[r²SCAN] monoclinic Ca3NpHf2N6 (C2/m): hafnium electric field gradient (V_zz) = 9.55 ×10²¹ V/m², asymmetry parameter of the electric field gradient at Hf = 0.90, absolute value of the nuclear quadrupole coupling constant of hafnium = 778 MHz, highest Hf NQR frequency = 152 MHz